Simulation summary

When Ir₂Pt₃ (R3̄m, #166) is calculated with r2SCAN, the unit cell volume (hexagonal axes, Z = 3) is 222.9 Å³.
When Cs₂GeBr₆ (Fm3̄m, #225) is calculated with HSEsol, the cell volume V (Z = 4) is 1217 Å³ and the volume per atom is 33.81 Å³.
We ran r2SCAN on YAgOS (Pcca, #54) and found that its unit cell volume (16 atoms) is 277.6 Å³.
When La2In3Sn (Cm) is calculated with HSE06, the conventional cell volume is 340.0 Å³ and the number of atoms in the cell is 12.
We ran AM05 on MgGa2GeN4 (I-4) and found that its unit cell volume (16 atoms) is 187.3 Å³.
When Mo₂RuCuAl₈ (Pmm2, #25) is calculated with PBEsol, the volume of the unit cell is 210.7 Å³, the number of formula units Z is 1 and the volume per atom is 17.56 Å³.
We ran PET-MAD-S 1.6 (machine-learned potential) on CdIn₂Se₄ (Fmm2, #42) and found that its volume of the conventional unit cell is 814.6 Å³, its number of atoms in the cell is 28 and its volume per atom is 29.09 Å³.
When FeRhCu4 (Amm2) is calculated with PBEsol, the unit cell volume is 142.3 Å³ and the number of formula units Z is 2.
When Sr₄CaPtIn₂ (Fmmm, #69) is calculated with r2SCAN, the cell volume V (64 atoms) is 2262 Å³ and the volume per atom is 35.34 Å³.
We ran PBE on CdSnO3 (R32) and found that its conventional cell volume (hexagonal axes) is 399.9 Å³ and its number of formula units Z is 6.
We ran r2SCAN on Sr₄Mg₄GaSiSn₂ (Pm, #6) and found that its cell volume V is 342.5 Å³ and its number of formula units Z is 1.
We ran PET-OMAD-S (machine-learned potential) on Ga₂InP₃ (P3m1, #156) and found that its conventional cell volume (6 atoms) is 131.1 Å³ and its volume per atom is 21.85 Å³.